DFT results

Ca<sub>2</sub>PdCl<sub>8</sub> [#12] / r2SCAN+rVV10 / energy of formation: -1.72 eV/atom
Ti<sub>7</sub>NbS<sub>8</sub> [#187] / PET-MAD-S 1.6 (machine-learned potential) / energy of formation: -1.61 eV/atom
Zr4GaC2P [P-6m2] / r2SCAN / energy of formation: -1.03 eV/atom
zinc-blende ZnS [#216] / LAK (remark: doubtful: it includes the strain energy of another functional's geometry) / energy of formation: -1.12 eV/atom; vs measured: formation enthalpy = -206 kJ/mol (sphalerite, 298 K)
Ag5Cu [P4/mmm] / AM05 / energy of formation: 0.04 eV/atom
Sc3Ni2Zn4 [C2/m] / r2SCAN / energy of formation: -0.40 eV/atom
Ag<sub>4</sub>Si [#65] / LDA / energy of formation: 0.11 eV/atom
La<sub>3</sub>NiSi<sub>3</sub> [#12] / r2SCAN / energy of formation: -0.76 eV/atom
EuMnCoGe<sub>2</sub> [#119] / r2SCAN / energy of formation: -0.48 eV/atom
BeZnSi2As4 [C2] / mBEEF (remark: doubtful: it includes the strain energy of another functional's geometry) / energy of formation: -0.28 eV/atom
SrMgZn<sub>2</sub>F<sub>8</sub> [#65] / r2SCAN / energy of formation: -3.24 eV/atom
AlPb<sub>3</sub> [#221] / PET-OMAD-S (machine-learned potential) / energy of formation: 0.17 eV/atom
Hf<sub>5</sub>Sb<sub>3</sub> [#193] / r2SCAN / energy of formation: -0.49 eV/atom
SrMnRuAs<sub>2</sub> [#22] / PBEsol (remark: not the ground state) / energy of formation: -0.59 eV/atom
TlPuF<sub>4</sub> [#123] / r2SCAN / energy of formation: -3.39 eV/atom
In<sub>2</sub>SiO<sub>5</sub> [#58] / HSE06 / energy of formation: -2.08 eV/atom
Sr<sub>5</sub>Si<sub>6</sub> [#65] / r2SCAN / energy of formation: -0.50 eV/atom
Hg3Zn5S7Se [P3m1] / optB88-vdW (remark: doubtful: it includes the strain energy of another functional's geometry) / energy of formation: -0.59 eV/atom
La<sub>8</sub>As<sub>3</sub>P<sub>4</sub> [#12] / r2SCAN+rVV10 / energy of formation: -1.69 eV/atom
YPd<sub>3</sub>P<sub>2</sub> [#12] / r2SCAN / energy of formation: -0.95 eV/atom
Ge<sub>2</sub>TiSe<sub>2</sub>Te<sub>2</sub> [#12] / r2SCAN+rVV10 (remark: doubtful: it includes the strain energy of another functional's geometry) / energy of formation: -0.34 eV/atom
Cs2RbCaF6 [Fm-3m] / r2SCAN / energy of formation: -2.95 eV/atom
CsAl2Hf2F15 [C2] / r2SCAN / energy of formation: -3.87 eV/atom
TaV2Ir [P42/mmc] / r2SCAN / energy of formation: -0.47 eV/atom
Sc<sub>6</sub>AsP<sub>2</sub>Te<sub>3</sub> [#12] / r2SCAN / energy of formation: -1.55 eV/atom
HfZr2C3 [P-3m1] / r2SCAN / energy of formation: -1.03 eV/atom
SrIn<sub>2</sub>Si<sub>2</sub>O<sub>8</sub> [#14] / r2SCAN / energy of formation: -2.60 eV/atom
Sr<sub>2</sub>Eu(AsO<sub>4</sub>)<sub>2</sub> [#166] / r2SCAN / energy of formation: -2.49 eV/atom
Ag<sub>4</sub>SiGeS<sub>6</sub> [#8] / PET-OMAD-S (machine-learned potential) / energy of formation: -0.31 eV/atom
GaP / HSE06 (remark: doubtful: it includes the strain energy of another functional's geometry) / energy of formation: -0.51 eV/atom; vs measured: formation enthalpy = -100.4 kJ/mol (zincblende, 298.15 K)
SnGe2C5 [R3m] / PBEsol / energy of formation: 1.00 eV/atom
Ti<sub>2</sub>Pd<sub>2</sub>InBi [#122] / r2SCAN / energy of formation: -0.46 eV/atom